DFT results

hexagonal LaNiAsO6 (P-6c2)
functional: r²SCAN
lattice thermal conductivity in its best direction at 300 K by the Boltzmann equation in r2SCAN: 15.92 W/(m K)
ratio of the lattice thermal conductivity to the linear expansion at 300 K in r2SCAN: 3.47 MW/m

orthorhombic ordered Sc2Se0.5S2.5 (Pmmm), temperature: 300, grain: 20
functional: r²SCAN+rVV10
lattice thermal conductivity in its best direction at 300 K by the Boltzmann equation in r2SCAN: 12.28 W/(m K)
mean lattice thermal conductivity with one isotope of each element at 300 K by the Boltzmann equation in r2SCAN: 9.39 W/(m K)
share of the heat-carrying phonons' scattering that is by four-phonon collisions at 300 K by the Boltzmann equation in r2SCAN: 9.8 %
free path beyond which half of the heat is carried at 300 K by the Boltzmann equation in r2SCAN: 31.5 nm
lattice thermal conductivity along a at 300 K by the Boltzmann equation in r2SCAN: 12.28 W/(m K)
lattice thermal conductivity along b at 300 K by the Boltzmann equation in r2SCAN: 9.84 W/(m K)

rhombohedral ZrI2 (zirconium(II) iodide) (R3m)
functional: r²SCAN+rVV10
lattice thermal conductivity in its best direction at 300 K by the Boltzmann equation in r2SCAN: 13.14 W/(m K)

orthorhombic lanthanum lutetium sulfide (LaLuS3) (Pnma)
functional: r²SCAN
lattice thermal conductivity in its best direction at 300 K by the Boltzmann equation in r2SCAN: 2.38 W/(m K)

trigonal beryllium aluminum fluoride (Be2AlF7) (P312), temperature: 300, grain: 20
functional: r²SCAN
lattice thermal conductivity in its best direction at 300 K by the Boltzmann equation in r2SCAN: 10.20 W/(m K)
mean lattice thermal conductivity with one isotope of each element at 300 K by the Boltzmann equation in r2SCAN: 9.88 W/(m K)
share of the heat-carrying phonons' scattering that is by four-phonon collisions at 300 K by the Boltzmann equation in r2SCAN: 10.9 %
free path beyond which half of the heat is carried at 300 K by the Boltzmann equation in r2SCAN: 40.9 nm
lattice thermal conductivity along a at 300 K by the Boltzmann equation in r2SCAN: 10.20 W/(m K)
lattice thermal conductivity along b at 300 K by the Boltzmann equation in r2SCAN: 10.20 W/(m K)

Cu2InAlS4 (I-42m)
functional: r²SCAN
lattice thermal conductivity in its best direction at 300 K by the Boltzmann equation in r2SCAN: 7.15 W/(m K)

tetragonal ordered Mg0.75Zn0.25Te (I-42m)
functional: r²SCAN
lattice thermal conductivity in its best direction at 300 K by the Boltzmann equation in r2SCAN: 12.45 W/(m K)

orthorhombic silicon(IV) selenide
functional: r²SCAN+rVV10
lattice thermal conductivity in its best direction at 300 K by the Boltzmann equation in r2SCAN: 14.74 W/(m K)

cinnabar (mercury(II) sulfide)
functional: r²SCAN+rVV10
lattice thermal conductivity in its best direction at 300 K by the Boltzmann equation in r2SCAN: 1.58 W/(m K)

orthorhombic magnesium beryllium selenide (MgBe2Se3) (Cmc21), temperature: 300
functional: r²SCAN+rVV10
lattice thermal conductivity in its best direction at 300 K by the Boltzmann equation in r2SCAN: 20.75 W/(m K)
mean lattice thermal conductivity with one isotope of each element at 300 K by the Boltzmann equation in r2SCAN: 21.89 W/(m K)
share of the heat-carrying phonons' scattering that is by four-phonon collisions at 300 K by the Boltzmann equation in r2SCAN: 7.0 %
free path beyond which half of the heat is carried at 300 K by the Boltzmann equation in r2SCAN: 168.6 nm
lattice thermal conductivity along a at 300 K by the Boltzmann equation in r2SCAN: 17.53 W/(m K)
lattice thermal conductivity along b at 300 K by the Boltzmann equation in r2SCAN: 20.41 W/(m K)

monoclinic Bi2Ti2O7 (bismuth pyrotitanate) (P21), temperature: 300
functional: r²SCAN
lattice thermal conductivity in its best direction at 300 K by the Boltzmann equation in r2SCAN: 1.85 W/(m K)
mean lattice thermal conductivity with one isotope of each element at 300 K by the Boltzmann equation in r2SCAN: 1.37 W/(m K)
share of the heat-carrying phonons' scattering that is by four-phonon collisions at 300 K by the Boltzmann equation in r2SCAN: 14.4 %
free path beyond which half of the heat is carried at 300 K by the Boltzmann equation in r2SCAN: 9.7 nm
lattice thermal conductivity along a at 300 K by the Boltzmann equation in r2SCAN: 1.85 W/(m K)
lattice thermal conductivity along b at 300 K by the Boltzmann equation in r2SCAN: 1.16 W/(m K)

ternary skutterudite Ge3Ir2Se3 (R-3)
functional: r²SCAN
lattice thermal conductivity in its best direction at 300 K by the Boltzmann equation in r2SCAN: 9.95 W/(m K)

LiBC (P63/mmc)
functional: r²SCAN
lattice thermal conductivity in its best direction at 300 K by the Boltzmann equation in r2SCAN: 129.39 W/(m K)

Ba3W2O9 (R-3c)
functional: r²SCAN
lattice thermal conductivity in its best direction at 300 K by the Boltzmann equation in r2SCAN: 1.67 W/(m K)

tetragonal Sr2OTe (P4/nmm)
functional: r²SCAN
lattice thermal conductivity in its best direction at 300 K by the Boltzmann equation in r2SCAN: 4.43 W/(m K)

CeHf7O16 (C2), temperature: 300
functional: r²SCAN
lattice thermal conductivity in its best direction at 300 K by the Boltzmann equation in r2SCAN: 7.26 W/(m K)
mean lattice thermal conductivity with one isotope of each element at 300 K by the Boltzmann equation in r2SCAN: 6.16 W/(m K)
share of the heat-carrying phonons' scattering that is by four-phonon collisions at 300 K by the Boltzmann equation in r2SCAN: 3.6 %
free path beyond which half of the heat is carried at 300 K by the Boltzmann equation in r2SCAN: 34.9 nm
lattice thermal conductivity along a at 300 K by the Boltzmann equation in r2SCAN: 7.25 W/(m K)
lattice thermal conductivity along b at 300 K by the Boltzmann equation in r2SCAN: 4.34 W/(m K)

hexagonal zinc molybdenum nitride (ZnMoN2) (P63/mmc)
functional: r²SCAN
lattice thermal conductivity in its best direction at 300 K by the Boltzmann equation in r2SCAN: 18.31 W/(m K)
share of the lattice thermal conductivity in r2SCAN at 300 K that is left in grains of 50 nm: 73 %

HfSnTe4 (Cmc21)
functional: r²SCAN+rVV10
lattice thermal conductivity in its best direction at 300 K by the Boltzmann equation in r2SCAN: 4.58 W/(m K)